Crystal & Space group & Method & Remark & Result \\
\hline
Tm$_2$Cu$_2$In & No. 127 & r²SCAN & - & rms displacement at 298 K (Tm, c) 0.085 Å; rms displacement at 298 K (Tm, perpendicular to c) 0.092 Å; rms displacement at 298 K (Cu, c) 0.108 Å; rms displacement at 298 K (Cu, perpendicular to c) 0.093 Å; rms displacement at 298 K (In, c) 0.117 Å; rms displacement at 298 K (In, perpendicular to c) 0.088 Å \\
ZrAgAu & P21/m & r²SCAN & - & states at the Fermi level per eV per atom of its element (Zr 4d) 0.59; states at the Fermi level per eV per atom of its element (Ag 4d) 0.025; states at the Fermi level per eV per atom of its element (Au 5d) 0.058 \\
Sc4Zr3O12 & P1 & r2SCAN shifted to the HSE06 gap & - & onset of direct absorption at 1 per μm 5.90 eV; calculated onset above band gap 0.14 eV; onset of direct absorption at 10 per μm 6.16 eV; direct absorption at 589 nm 0.00 per μm; efficiency of an ideal solar cell 0.5 μm thick by direct absorption 0.0 % \\
RbCsHgTe & No. 216 & PBEsol & without LO-TO splitting & highest zone-center phonon frequency 78 cm-1 \\
GeAsSe & No. 12 & r2SCAN+rVV10 and r2SCAN & - & hole Frohlich coupling 0.198; hole polaron binding 6.0 meV; hole polaron mass 0.45 m_e; mean longitudinal polar phonon 29 meV \\
HfCo$_4$Ru & No. 216 & r²SCAN & - & reflectance (450 nm) 56 %; reflectance (550 nm) 54 %; reflectance (633 nm) 61 %; reflectance (650 nm) 62 % \\
WCoNiRu & No. 47 & r²SCAN & - & wavelength (dip in reflectance) 420 nm; reflectance (dip in reflectance) 63 % \\
C14 Laves phase ThMn$_2$ & - & r²SCAN & - & calculated band gap 0.00 eV \\